compound; symmetry; functional; energy separation to the next valence band of the same spin [eV]; energy spacing ΔE between the α- and β-spin valence-band tops [eV]
rhombohedral V2TaCeO6; R3, No. 146; r2SCAN+U; 0.46; 0.22